{"compound": "4H-silicon carbide", "system": "carbon antisite on the silicon site next to nitrogen in an interstitial position", "method": "r2SCAN", "remark": "C_Si–N_i(+2) can rearrange into a lower defect; the host may rearrange around C_Si–N_i(+2); C_Si–N_i(+1) can rearrange into a lower defect; the host may rearrange around C_Si–N_i(+1); C_Si–N_i can rearrange into a lower defect", "transition level above valence band (+2/+1) [eV]": 0.58}